crystal  space group  method  remark  result
Sr₃HfMn₂O₉  P4/mmm  GGA-PBEsol  not the ground state  net magnetic moment 6.0 μB/formula unit
Fe₃O₄  C2/m  r2SCAN+U  -  magnetic moment 0.00 μB/formula unit
CuNi₄₀IrTe₃₂  Pm  r2SCAN meta-GGA  the magnetic order is undecided  total spin moment 0.23 μB/formula unit
NaH₂P₃O₆F₆  P1  r2SCAN+rVV10  -  total magnetic moment per formula unit 0.00 μB
Na₄Mn₄P₃N  Cmcm  r2SCAN meta-GGA  -  magnetic moment 0.00 μB/formula unit
Hf₂Ti₂N₃Cl₂  P3̄m1  DFT-LDA  -  magnetic moment 0.00 μB per formula unit
RbNaSnS₂  Pnma  r2SCAN+rVV10  -  total magnetization per formula unit 0.00 Bohr magnetons
LiLuSiO4  Pbcn  HSE06 hybrid DFT  -  net moment per formula unit 0.00 μB
Fe₉AlZn₂  P3̄m1  HSE06 hybrid DFT  another spin order may be lower  total spin moment 26.11 μB/formula unit
Mo3N4  Cmc21  r2SCAN meta-GGA  -  total spin moment per formula unit 0.00 μB
alpha-CoI2  P-3m1  r2SCAN+rVV10  -  magnetic moment 0.00 μB/formula unit
NpPd₂Ge₂  I4/mmm  GGA-PBEsol  other calculations of this phase find no net moment  total magnetic moment 3.87 μB/formula unit